Calculated properties

crystal  symmetry  method  remark  result
InNiVBr6 (indium nickel vanadium bromide)  P312  optB86b-vdW  not the ground state  total magnetic moment per formula unit 3.96 μB
BaAg3F6 (barium silver fluoride)  Cmmm  DFT-r2SCAN  the magnetic order is undecided  net moment per formula unit 1.0 μB
V3MnIr4  Cmmm  DFT-r2SCAN  doubtful  total spin moment 0.48 μB per formula unit
Rb4Fe3Cl12 (rubidium iron chloride)  R-3m  r2SCAN+U+rVV10  -  net moment per formula unit 0.00 μB
Sc2Ti3Si4  P21/c  DFT-r2SCAN  -  total spin moment 0.00 μB per formula unit
ZrCl2  P-1  r2SCAN+D4  -  net magnetic moment 0.00 μB per formula unit
intermetallic KYPt4  P-3m1  DFT-r2SCAN  -  magnetic moment 0.00 μB/formula unit
SrLaMg2O3F3  Pmc2_1  DFT-HSE06  -  total magnetic moment 0.00 μB/formula unit
intermetallic Ni2GaAl2  P-3m1  DFT-PBEsol  -  total magnetic moment 0.00 μB/formula unit
Mg3Cr2O8 (magnesium chromium oxide)  C222_1  r2SCAN+U  -  net magnetic moment 2.00 μB/formula unit
Ta2PdS6 (tantalum palladium sulfide)  C2/m  r2SCAN+rVV10  -  total magnetic moment 0.00 μB/formula unit
intermetallic Ag3Al5  R3m  DFT-r2SCAN  -  magnetic moment 0.00 μB/formula unit
intermetallic La5ZrIn2  P4/mmm  r2SCAN+rVV10  -  total spin moment 0.00 μB per formula unit
NaLuPd6O8 (sodium lutetium palladium oxide)  Pm-3  DFT-r2SCAN  -  total spin moment 0.00 μB/formula unit
intermetallic WCo7  Fm-3m  OFR2  -  net magnetic moment 8.32 μB/formula unit
Li2CuBSb2  P-4m2  DFT-r2SCAN  -  magnetic moment per formula unit 0.00 μB
FePt6Cu  Fm-3m  DFT-r2SCAN  -  net magnetic moment 4.50 μB/formula unit
CaRuO4 (calcium ruthenium oxide)  P-1  DFT-r2SCAN  -  magnetic moment per formula unit 0.00 μB
Tl2IBr  Pmma  rev-vdW-DF2  -  total spin moment 0.00 μB per formula unit
PbCoF4 (lead cobalt fluoride)  C2/m  DFT-r2SCAN  another spin order may be lower  magnetic moment 3.0 μB/formula unit
Ti2I3Cl3  P-62m  r2SCAN+U  -  magnetic moment 0.00 μB/formula unit
Mg4SiS6  Cc  DFT-r2SCAN  -  magnetic moment per formula unit 0.00 μB
CsFeRuAs2 (cesium iron ruthenium arsenide)  I-4m2  DFT-r2SCAN  -  net moment 0.00 μB/formula unit
Mg5Mn2Se3Te4  R3m  DFT-r2SCAN  another spin order may be lower  magnetic moment 10.00 μB per formula unit